With r2SCAN+rVV10, we obtain for RaPdHgIn2 [I4mm] a unit cell volume (10 atoms) of 272.0 Å³ and a volume per atom of 27.20 Å³.
With PET-OMat-S (machine-learned potential), we obtain for La2PSb [P4/mmm] a unit cell volume of 126.0 Å³ and a number of formula units Z of 1.
Calculations on ScZrTaB6 [R3m] with r2SCAN yield a unit cell volume (hexagonal axes) of 261.4 Å³, a number of atoms in the cell of 27 and a volume per atom of 9.680 Å³.
Calculations on Mn3Si4O12 [P4/nbm] with r2SCAN+U+rVV10 yield a unit cell volume of 392.5 Å³ and a number of atoms in the cell of 38.
Calculations on Ti2NbO5 [Pca21] with r2SCAN+U yield a unit cell volume (Z = 4) of 351.7 Å³.
With PET-MAD-S 1.6 (machine-learned potential), we obtain for Y2GaAs3 [P-6m2] a unit cell volume of 140.5 Å³ and a number of formula units Z of 1.
With PET-OMat-S (machine-learned potential), we obtain for lead zirconium oxide [Amm2] a unit cell volume of 149.9 Å³ and a number of atoms in the cell of 10.
With r2SCAN, we obtain for Ta4Nb2AsPC4 [Cm] a unit cell volume of 340.6 Å³, a number of atoms in the cell of 24 and a volume per atom of 14.19 Å³.
Calculations on AcCuTeO6 [P312] with PBEsol yield a unit cell volume of 124.4 Å³ and a number of atoms in the cell of 9.
Calculations on B11 TiAg [P4/nmm] with PET-OMat (a learned potential that was trained on PBE), at its own relaxed structure and not DFT's yield a unit cell volume of 69.92 Å³, a number of formula units Z of 2 and a volume per atom of 17.48 Å³.
With PBEsol, we obtain for CeNiPdAl3 [P63/mmc] a unit cell volume (12 atoms) of 200.8 Å³.
With MACE-MPA-0 (machine-learned potential), we obtain for MoFeB8 [C2/m] a unit cell volume of 158.5 Å³, a number of atoms in the cell of 20 and a volume per atom of 7.925 Å³.
Calculations on full-Heusler MnFe2Ge with LDA yield a unit cell volume of 171.8 Å³ and a number of atoms in the cell of 16.
With r2SCAN, we obtain for Sr2Ni3 [Cmce] a unit cell volume of 400.7 Å³, a number of formula units Z of 4 and a volume per atom of 20.04 Å³.
With MACE-MPA-0 (machine-learned potential), we obtain for GaAlAs2 [P3m1] a unit cell volume (4 atoms) of 94.54 Å³.
With PET-MAD-S 1.6 (machine-learned potential), we obtain for In2H2ClF3 [Fmmm] a unit cell volume of 573.4 Å³ and a number of atoms in the cell of 32.
Calculations on L12 NiAu3 [Pm-3m] with EAM (force field) yield a unit cell volume (Z = 1) of 62.37 Å³.
Calculations on Ag3SbS2Se2 [P1] with PET-MAD-S 1.6 (machine-learned potential) yield a unit cell volume of 205.8 Å³, a number of atoms in the cell of 8 and a volume per atom of 25.73 Å³.
With PBEsol, we obtain for Zr8CuAgGa2 [P422] a unit cell volume of 234.5 Å³ and a number of atoms in the cell of 12.
With r2SCAN+D3(BJ), we obtain for In3GaSe4 [P3m1] a unit cell volume of 226.1 Å³ and a number of formula units Z of 1.
Calculations on YNiC2 [Amm2] with PET-OMAD-S (machine-learned potential) yield a unit cell volume (8 atoms) of 94.86 Å³.
With HSE12s, we obtain for BaAu5 [P6/mmm] a unit cell volume of 134.9 Å³ and a number of formula units Z of 1.
Calculations on NaCu2AsSe4 [P-42m] with r2SCAN yield a unit cell volume of 193.0 Å³ and a number of formula units Z of 1.
Calculations on WPd3 [Pm-3n] with PET-OMat-S (machine-learned potential) yield a unit cell volume of 123.5 Å³, a number of formula units Z of 2 and a volume per atom of 15.44 Å³.
Calculations on Hf2Ti3Ni2 [C2/m] with r2SCAN yield a unit cell volume of 233.9 Å³, a number of atoms in the cell of 14 and a volume per atom of 16.71 Å³.
With rigid-ion Morse (force field), we obtain for zirconium orthosilicate [I-4m2] (remark: doubtful: it relaxed to a cell whose proportions differ from the given one's by over 8%) a unit cell volume (Z = 2) of 140.9 Å³.
With r2SCAN+rVV10, we obtain for C8H12CuN4O6V2 [P21/c] a unit cell volume (66 atoms) of 645.5 Å³.
With PBEsol, we obtain for LaAg2SbO2Se2 [P4mm] a unit cell volume of 147.2 Å³ and a number of atoms in the cell of 8.
With r2SCAN, we obtain for Ni2GaSi3 [C2221] a unit cell volume (24 atoms) of 311.5 Å³.
Calculations on Cs2PtAs2 [Cmcm] with r2SCAN+rVV10 yield a unit cell volume of 662.8 Å³, a number of formula units Z of 4 and a volume per atom of 33.14 Å³.
With r2SCAN+U, we obtain for Ba2Fe6O11 [R3] a unit cell volume (hexagonal axes, 57 atoms) of 816.2 Å³ and a volume per atom of 14.32 Å³.
Calculations on Hf2PdP [Cmcm] with r2SCAN yield a unit cell volume (Z = 4) of 296.6 Å³.